First-principles data

Q: What does r²SCAN give for Sc5 Ta1 [Amm2, #38]?
A: The calculated band gap with SOC is 0.00 eV.

Task: estimate the HSE06 (with r2SCAN's spin-orbit coupling added) result for Rb2 Te2 [Pbam, #55] (gap: HSE06, wavelength: 589, thickness: 500).
Answer: calculated band gap with SOC 0.88 eV and calculated band gap indirectness with SOC (E_dir − Eg) 0.09 eV

Q: What does r2SCAN+rVV10 give for Bi1 Pu3 Rb3 Se8 [C2/m, #12]?
A: The calculated band gap with SOC is 0.00 eV.

Q: What does r²SCAN give for Ta2Rh5Ge [Pbam]?
A: The calculated band gap with SOC is 0.00 eV.

Task: estimate the HSE06 result for a random alloy of AgxCu1−xAlO2 (x = 0.633) [R-3m, #166].
Answer: calculated band gap with SOC 2.91 eV

Task: estimate the r²SCAN result for As1 Pd8 Sb2 [C2/m, #12].
Answer: calculated band gap with SOC 0.00 eV

Q: What does r²SCAN give for Ag13 Sb2 [P-1, #2]?
A: The calculated band gap with SOC is 0.00 eV.

Q: What does r2SCAN+rVV10 give for Y2GaTe [Cmcm]?
A: The calculated band gap with SOC is 0.00 eV.